Computed values

## VNi3Pt6 (space group P21/m)
DFT (r2SCAN) results
formation energy: -0.26 eV atom⁻¹

## Au1 Ge1 P1 (space group C2), electron carriers
r2SCAN with spin–orbit coupling results
remark: The undoped crystal's own electrons and holes change the coefficient by 10 μV/K or more up to 10¹⁸ per cm³ at 600 K and up to 10¹⁹ at 900 K, and the second set's often at heavier doping and lower temperature too. Those values, of which some even have their sign reversed, hang on the gap, and on giving electrons and holes the same relaxation time. r2SCAN usually makes a gap too narrow. HSE06 gives these bands a gap of 0.57 eV
(PF/τ)_max (300 K): 18 ×10¹⁰ W/(m K² s)
(PF/τ)_max (600 K): 52 ×10¹⁰ W/(m K² s)
(PF/τ)_max (900 K): 86 ×10¹⁰ W/(m K² s)

## barium zinc oxysulfide (BaZnOS) (space group P6₃mc)
DFT (r2SCAN) results
formation energy: -1.99 eV atom⁻¹

## Ba1 La2 Mg1 (space group P4mm)
DFT (r2SCAN) results
absorptive part of the interband relative permittivity at 0.5 eV: 76
absorptive part of the interband relative permittivity at 0.75 eV: 62
absorptive part of the interband relative permittivity at 1 eV: 43
absorptive part of the interband relative permittivity at 1.25 eV: 29
absorptive part of the interband relative permittivity at 1.5 eV: 22
absorptive part of the interband relative permittivity at 2 eV: 15

## Fm-3m Na2Se(111) on P63/mmc MoTe2(0001)
r2SCAN+rVV10 with HSE06 band edges results
valence band discontinuity ΔEv (positive if higher in Na₂Se): 0.229 eV
conduction band discontinuity ΔEc (positive if higher in Na₂Se): 1.97 eV

## Ag1 Ba1 Co1 H6 (space group F4̄3m)
HSE06+BSE results
refractive index n at 589 nm with electron-hole interaction: 2.252

## B1 Ga1 Sb2 Si4 (space group I4̄)
DFT (PBEsol) results
mean atomic volume: 21.1 Å³/atom

## MgRh2Al (space group P4/mmm), neutral Mg-on-Al antisite, 32-atom cell
DFT (PBEsol) results
electronic DOS in a window of about ±0.4 eV centered on the Fermi energy: 0.366 states/eV per atom

## Ga2 In2 Mg3 (space group P1̄)
DFT (r2SCAN) results
elastic tensor component C24: -6.1 GPa
elastic tensor component C25: -4.1 GPa
elastic tensor component C26: 0.9 GPa
elastic tensor component C34: -3.0 GPa
elastic tensor component C35: -0.9 GPa
elastic tensor component C36: -1.1 GPa

## Ce1 K2 Li2 S4 (space group C2/m)
DFT (r2SCAN) results
E above hull: 7 meV per atom
cohesive energy: 4.02 eV atom⁻¹
D_calc: 2.82 g/cm3

## Cu1 Eu1 Ga2 (space group Cmcm)
DFT (r2SCAN) results
nearest-neighbour bond length d(Cu–Ga): 2.48 angstrom
nearest-neighbour bond length d(Eu–Cu): 3.11 angstrom

## Cu2 S3 Si1 (space group Cmc2₁)
DFT (r2SCAN) results
⟨ε∞⟩: 7.83